Calculated properties

Compound; Functional; Remark; Vibrational entropy (300 K) [k_B per atom]; Phonon zero-point energy [meV atom⁻¹]
amorphous Si0.37B0.34P0.29O1.975; r2SCAN+rVV10; a learned potential made the glass; 1.65; 113
amorphous Ge0.11Se0.89; r2SCAN+rVV10; a learned potential made the glass; 5.20; 25.8
amorphous Si-H (33 at.% H, balance Si, mass density 1.836 g cm⁻³); r2SCAN+rVV10; "a learned potential made the glass; the alloy has partly unmixed"; 1.97; 107
amorphous Si-H-B-N (27 at.% H, 21 at.% B and 16 at.% N, balance Si, mass density 2.011 g cm⁻³); r2SCAN+rVV10; a learned potential made the glass; 1.42; 135